Simulation summary

Rh7Ga [Fm-3m], +1.6% uniaxial strain along [001]
functional: PET-MAD-S 1.6 (machine-learned potential)
energy relative to the unstrained cell: 2.452 meV/atom
uniaxial stress, positive in tension: 3.622 GPa